Calculated properties

Formula & Theory & Remark & Phonon contribution to the entropy at 300 K [k_B per atom] & Phonon zero-point energy [meV/atom] \\
\hline
non-crystalline Si0.56Mg0.32Al0.12O1.62 & r2SCAN+rVV10 & a learned potential made the glass & 1.76 & 94.9 \\
amorphous Zn48Sn35Ga17 oxide & r2SCAN+rVV10 & a learned potential made the glass & 2.56 & 64.6 \\